Simulation summary

Compound  Space group  expt.  Theory  Result
InPd8Si2  C2/m  -  DFT (r2SCAN)  energy above hull (E_hull) 53 meV/atom; cohesive energy 4.61 eV atom⁻¹; N(EF) 0.36 per eV per atom; bare linear specific-heat coefficient γb 9.3 mJ/(mol K²); density 10.01 g/cc
YAuPb  F-43m  -  DFT (r2SCAN)  energy above hull (E_hull) 0.0 meV/atom; cohesive energy 4.28 eV atom⁻¹; N(EF) 0.03 per eV per atom; bare linear specific-heat coefficient γb 0.24 mJ/(mol K²); density 10.43 g/cc; SOC-corrected formation energy -0.843 eV atom⁻¹
Sc3FeAl3Si2  P-62m  -  DFT (r2SCAN)  energy above hull (E_hull) 0.0 meV/atom; cohesive energy 4.75 eV atom⁻¹; N(EF) 0.24 per eV per atom; bare linear specific-heat coefficient γb 5.04 mJ/(mol K²); density 3.64 g/cc
AlCo3Ti2  Cmmm  -  PBEsol+DMFT  Sommerfeld coefficient γ 28.320 mJ/(mol K²)
CuPS  Pmn21  -  PBEsol+DMFT  Sommerfeld coefficient γ 1.980 mJ/(mol K²)
Mg3Sr  Fm-3m  -  DFT (r2SCAN)  lowest optical phonon frequency at Γ (imaginary shown as negative) 155.0 cm⁻¹; mean coefficient of linear thermal expansion at T = 300 K 25.39 10⁻⁶/K; overall Grueneisen parameter (T = 300 K) 1.523; Cp(300 K) 100.32 J/(mol K); third-law entropy at 298.15 K 149.80 J/(mol K)
Al4Pt4Sc3  Immm  -  DFT (r2SCAN)  energy above hull (E_hull) 87 meV/atom; cohesive energy 5.60 eV atom⁻¹; N(EF) 0.59 per eV per atom; bare linear specific-heat coefficient γb 15.3 mJ/(mol K²); density 8.86 g/cc; SOC-corrected formation energy -1.122 eV atom⁻¹
FeGeMnTa  F-43m  -  DFT (r2SCAN)  vibrational contribution to the entropy at 50 K 4.4 J/(mol K); vibrational contribution to the entropy at 100 K 24.8 J/(mol K); vibrational contribution to the entropy at 200 K 70.4 J/(mol K); vibrational contribution to the entropy at 298 K 104.8 J/(mol K); vibrational contribution to the entropy at 600 K 170.8 J/(mol K); vibrational contribution to the entropy at 1000 K 220.8 J/(mol K)
La2Ni2Y3  C2/m  -  DFT (r2SCAN)  energy above hull (E_hull) 30 meV/atom; cohesive energy 4.41 eV atom⁻¹; N(EF) 0.93 per eV per atom; bare linear specific-heat coefficient γb 15.40 mJ/(mol K²); density 5.76 g/cc
Pd3Pb  Pm-3m  -  PBEsol+DMFT  Sommerfeld coefficient γ 1.004 mJ/(mol K²)
NaHoNiWO6  P21  -  r2SCAN+U  CV,m at 50 K 30 J/(mol K); CV,m at 100 K 83 J/(mol K); CV,m at 200 K 156 J/(mol K); CV,m at 298 K 193 J/(mol K); CV,m at 600 K 232 J/(mol K); CV,m at 1000 K 243 J/(mol K)
Al2LaZn2  I4/mmm  -  r2SCAN, harmonic, at constant volume  r²SCAN-calculated harmonic lattice heat capacity Cv at 298 K 116.5 J/(mol K)
HfPdSi  Pnma  -  DFT-PBEsol  mean coefficient of linear thermal expansion at T = 300 K 7.910 10⁻⁶/K; overall Grueneisen parameter (T = 300 K) 1.847; Cp(300 K) 68.82 J/(mol K); third-law entropy at 298.15 K 89.28 J/(mol K)
Mo3Si4Ti2  Pnma  -  DFT (r2SCAN)  cohesive energy 5.60 eV atom⁻¹; N(EF) 0.59 per eV per atom; bare linear specific-heat coefficient γb 12.42 mJ/(mol K²); density 6.26 g/cc
xenotime yttrium(III) phosphate (YPO4)  I41/amd  heat capacity = 103.81 J/(mol K) (298 K)  DFT (r2SCAN)  CV,m at 50 K 10.2 J/(mol K); CV,m at 100 K 37.8 J/(mol K); CV,m at 200 K 76.2 J/(mol K); CV,m at 298 K 98.4 J/(mol K); CV,m at 600 K 129.6 J/(mol K); CV,m at 1000 K 141.6 J/(mol K)
HfTa2Fe3  P4/mmm  -  DFT (r2SCAN)  energy above hull (E_hull) 85 meV/atom; cohesive energy 6.12 eV atom⁻¹; N(EF) 0.56 per eV per atom; bare linear specific-heat coefficient γb 7.86 mJ/(mol K²); density 13.24 g/cc; SOC-corrected formation energy -0.089 eV atom⁻¹